DFT results

NbSBr in I4̄m2 by r2SCAN+rVV10 → volume of the unit cell 537.4 Å³, number of atoms in the cell 24
Na₂LaO₆I in R3̄ by DFT-PBEsol → volume of the unit cell (hexagonal axes, 30 atoms) 414.9 Å³
LiPb₂ReO₆ in Fm3̄m by MACE-MPA-0 (machine-learned potential) → volume of the unit cell 515.6 Å³, number of formula units Z 4
Hf₅Mg in P4/mmm by DFT-r2SCAN → volume of the unit cell 134.7 Å³, number of formula units Z 1